{"formula": "PtSi3As2", "sg": "P1", "xc": "r2SCAN + SOC", "remark": "The undoped crystal's own electrons and holes change the coefficient by 10 μV/K or more up to 10¹⁸ per cm³ at 600 K and up to 10¹⁹ at 900 K, and the second set's often at heavier doping and lower temperature too. Those values, of which some even have their sign reversed, hang on the gap, and on giving electrons and holes the same relaxation time. r2SCAN usually makes a gap too narrow. HSE06 gives these bands a gap of 0.76 eV", "intrinsic S at T = 600 K along the principal axis with the smallest σ [μV/K]": -263, "intrinsic S at T = 900 K along the principal axis with the smallest σ [μV/K]": -172}
{"formula": "Cs2Rb3OsO6", "sg": "C2/m, no. 12", "xc": "r²SCAN", "Os-projected spin moment magnitude from a calculation with spin-orbit coupling [Bohr magnetons]": 0.38, "net μ_spin (SOC) [μB per formula unit]": 0.93}